Within HSE06 hybrid DFT, hexagonal TlBr [P6_3/mmc] is found to have a computed largest eigenvalue gap in the neighborhood of the Fermi level of 2.758 eV and a computed energy gap between occupied and unoccupied states of 2.758 eV. Experiment gives TlBr (CsCl type, Pm-3m) a band gap of 2.68 eV (indirect).
Ruddlesden–Popper Sr4Ru3O10 [Cmce] was studied in r2SCAN meta-GGA, where its spectral width of the hyperbolic regime equals 0.19 eV and its average imaginary part of the interband relative permittivity (800–2500 nm) equals 6.0.